Simulation summary

When NiHf2O6 [No. 150] is calculated with r2SCAN+U, the unit cell volume (Z = 3) is 298.4 Å³. We ran DFT (r2SCAN) on Ca4PtSn3 [No. 25] and found that its unit cell volume is 231.0 Å³ and its number of formula units Z is 1. We ran DFT (r2SCAN) on Mg2ZnSi2 [No. 2] and found that its unit cell volume is 178.2 Å³ and its number of formula units Z is 2. We ran DFT (r2SCAN) on Ba4O3Te [No. 47] and found that its unit cell volume (8 atoms) is 213.9 Å³.